Simulation summary

Calculations on the crystalline Nb3Ti/ZrO2 interface, with 7 O/nm² at the interface with r²SCAN (remark: a learned potential made the glass) yield a work function of the parted electrode of 4.700 eV and a unrelaxed work of separation of 2.697 J/m².

Calculations on Ru2TaSc (space group #51) with r²SCAN yield a states at the Fermi level of 0.22 per eV per atom.

With r²SCAN shifted to the HSE06 gap, we obtain for Cu2BiPrO2S2 (space group #99) a refractive index at long wavelengths of 2.78, an electronic permittivity of 7.74, a refractive index at 589 nm of 3.02, a birefringence at long wavelengths of 0.082, a birefringence at 589 nm of 0.130 and an onset of direct absorption at 1 per μm of 1.59 eV.

Calculations on Ti8TaNb2 (space group C2/m) with r²SCAN yield a calculated band gap of 0.0 eV.